Calculated properties

V₁₄MoRh (P4/mmm, #123) was studied in r2SCAN meta-GGA, where its log moment slope with log volume equals 21.9 and its hydrostatic bulk modulus equals 194 GPa.
Bi₂NiTeO₈ (Cmmm, #65) was studied in r²SCAN+U, where its log moment slope with log volume equals 0.00 and its hydrostatic bulk modulus equals 150 GPa.
Within r2SCAN meta-GGA, BaCa₄Zn (P4/mmm, #123) is found to have a log moment slope with log volume of -0.07 and a hydrostatic bulk modulus of 18.2 GPa.
Within r2SCAN meta-GGA, Fe2Ga (P63/mmc) is found to have a log moment slope with log volume of 0.74 and a hydrostatic bulk modulus of 139 GPa.